{"formula": "orthorhombic Nd₂Cu₂O₅", "sg": "Pbam, orthorhombic", "xc": "r²SCAN", "Neel temperature without 4f moments [K]": 237, "mean field temperature without 4f moments [K]": 402, "Curie Weiss temperature without 4f moments [K]": -228, "magnon bandwidth [meV]": 368, "fastest magnon speed [km/s]": 130, "slowest magnon speed [km/s]": 42}